Computed values

LiSmS2 [R-3m] by r2SCAN (remark: 4f levels left out) => calculated direct band gap 3.07 eV
Cu$_{3}$N [No. 221] by r²SCANh => calculated direct band gap 1.45 eV, ρ 6.23 g/cm^3 [measured: density 5.84 g/cm³ (D0_9); Cu3N (Pm-3m): smallest direct gap 1.77 eV (direct Tauc gap, N-rich film sputtered in N2+Ar at 3.5 Pa, surface oxidised, transmission)]